DFT results

LiCmTiO4 in #129
functional: DFT-r2SCAN
energy above the convex hull: 21 meV per atom
cohesion energy: 6.28 eV per atom
density: 7.32 g/cm3
total moment μ_tot: 0.00 μB per formula unit
ΔHf (incl. SOC): -3.215 eV per atom

CoS2O6F2 in P-3
functional: r²SCAN+U+rVV10
energy above the convex hull: 0.0 meV per atom
density: 3.01 g/cm3

HgH2SCl2 in #36
functional: r²SCAN+rVV10
energy above the convex hull: 28 meV per atom
cohesion energy: 2.36 eV per atom
density: 4.50 g/cm3
ΔHf (incl. SOC): -0.502 eV per atom

MgCrF5 in Immm
functional: r²SCAN+U
energy above the convex hull: 86 meV per atom
density: 3.25 g/cm3

Cs2KLuSb2 in Ibam
functional: r²SCAN+rVV10
energy above the convex hull: 0.0 meV per atom
cohesion energy: 2.94 eV per atom
density: 4.60 g/cm3
ΔHf (incl. SOC): -0.835 eV per atom

Ca2MnPtO6 in #12
functional: r²SCAN+U
energy above the convex hull: 69 meV per atom
density: 6.40 g/cm3
ΔHf (incl. SOC): -2.162 eV per atom

FrSnS3 in #2
functional: r²SCAN+rVV10
energy above the convex hull: 0.0 meV per atom
density: 4.67 g/cm3
ΔHf (incl. SOC): -0.846 eV per atom

Sr3ZnO4 in #65
functional: DFT-r2SCAN
energy above the convex hull: 192 meV per atom
cohesion energy: 4.73 eV per atom
density: 5.24 g/cm3

C14H9IN4O2 in P21
functional: r²SCAN+rVV10
energy above the convex hull: 423 meV per atom
cohesion energy: 5.10 eV per atom
density: 1.99 g/cm3
ΔHf (incl. SOC): 0.074 eV per atom

BaSiO3 in P-1
functional: DFT-r2SCAN
energy above the convex hull: 28 meV per atom
cohesion energy: 6.26 eV per atom
density: 4.37 g/cm3
experiment: BaSiO3 (orthorhombic, P212121): density 4.399 g/cm³ (298 K)

Cu3Mn2O8 in P-1
functional: r²SCAN+U
energy above the convex hull: 200 meV per atom
density: 4.76 g/cm3

Na3MnF6 in P21/c
functional: r²SCAN+U
energy above the convex hull: 0.0 meV per atom
density: 3.19 g/cm3

Li2CuRhF8 in #65
functional: r²SCAN+U
energy above the convex hull: 22 meV per atom
density: 4.18 g/cm3

YAgMo2O8 (silver yttrium double molybdate) in #2
functional: DFT-r2SCAN
energy above the convex hull: 37 meV per atom
cohesion energy: 5.70 eV per atom
density: 5.45 g/cm3

Tl3HoI6 in #5
functional: r²SCAN+rVV10
remark: 4f levels left out
energy above the convex hull: 31 meV per atom
density: 5.81 g/cm3
ΔHf (incl. SOC): -0.997 eV per atom

MnWO4 in C2/c
functional: r²SCAN+U+rVV10
energy above the convex hull: 69 meV per atom
density: 7.34 g/cm3
experiment: MnWO4 (huebnerite, P2/c): density 7.25 g/cm³

C20H24N2O6 in #2
functional: r²SCAN+rVV10
energy above the convex hull: 270 meV per atom
cohesion energy: 4.75 eV per atom
density: 1.42 g/cm3

NH4SnBr3 in R3
functional: r²SCAN+rVV10
energy above the convex hull: 33 meV per atom
cohesion energy: 3.09 eV per atom
density: 3.17 g/cm3
ΔHf (incl. SOC): -0.640 eV per atom

K2Zn3(SeO3)4 in #15
functional: DFT-r2SCAN
energy above the convex hull: 0.0 meV per atom
cohesion energy: 3.73 eV per atom
density: 3.83 g/cm3
experiment: density 3.89 g/cm³ (calculated from X-ray cell)

FrUCl5 in #12
functional: r²SCAN+U
energy above the convex hull: 18 meV per atom
density: 4.42 g/cm3

As2P in #8
functional: r²SCAN+rVV10
energy above the convex hull: 41 meV per atom
cohesion energy: 3.18 eV per atom
density: 4.36 g/cm3

Cs2Rb3PuO6 in #12
functional: r²SCAN+U
energy above the convex hull: 13 meV per atom
density: 5.42 g/cm3

NpSnBr6 in #163
functional: r²SCAN+U
energy above the convex hull: 76 meV per atom
density: 4.93 g/cm3

RbVS2 in #15
functional: r²SCAN+rVV10
energy above the convex hull: 73 meV per atom
cohesion energy: 4.29 eV per atom
density: 3.06 g/cm3